At the DFT-r2SCAN level, Ga₂AuAgS₄ [I-4, No. 82] shows an energy offset between the first and second valence bands of 0.22 eV.
At the DFT-r2SCAN level, VTiGaO₆ [P4₂nm, No. 102] shows an energy offset between the first and second valence bands of 0.27 eV.
According to DFT-r2SCAN, triclinic LiTiO₅P has an energy offset between the first and second valence bands of 0.06 eV.
According to r2SCAN+rVV10, ZrNa₂I₆ [R-3, No. 148] has an energy offset between the first and second valence bands of 0.12 eV.
According to r2SCAN+rVV10, C₃H₈NO₅P [P2₁/c, No. 14] has an energy offset between the first and second valence bands of 0.00 eV.
According to DFT-r2SCAN, Li2Ba3Si2 [Pbcm] has an energy offset between the first and second valence bands of 0.08 eV.
At the r2SCAN+rVV10 level, CuI [P4/nmm] shows an energy offset between the first and second valence bands of 0.00 eV.
According to DFT-r2SCAN, SnLi₂TeO₆ [Pnn2, No. 34] has an energy offset between the first and second valence bands of 0.10 eV.
According to DFT-r2SCAN, ZnCdBa₂O₂Se₂ [P3m1, No. 156] has an energy offset between the first and second valence bands of 0.00 eV.
At the r2SCAN+rVV10 level, C12H4F6 [C2/c] shows an energy offset between the first and second valence bands of 0.19 eV.
At the r2SCAN+rVV10 level, TlFrI₂ [R-3m, No. 166] shows an energy offset between the first and second valence bands of 0.54 eV.
At the r2SCAN+rVV10 level, NaAtBr2 [R-3m] shows an energy offset between the first and second valence bands of 0.00 eV.
At the DFT-r2SCAN level, CsCuC2 [P42/mmc] shows an energy offset between the first and second valence bands of 0.00 eV.
According to r2SCAN+rVV10, C₈H₁₈O₄S₄ [C2/c, No. 15] has an energy offset between the first and second valence bands of 0.00 eV.
According to DFT-r2SCAN, BaAsO₃ [P1, No. 1] has an energy offset between the first and second valence bands of 0.66 eV.
According to r2SCAN+rVV10, C₇H₆AgF₃N₂O₂ [P-1, No. 2] has an energy offset between the first and second valence bands of 0.46 eV.